formula	space group	functional	result
monoclinic K₃TiOF₅	Cm	HSE06	calculated min. direct gap 6.26 eV; calculated energy gap including spin-orbit interaction 6.25 eV
YMn2O6	P-31m	r²SCAN+U	bulk modulus 166 GPa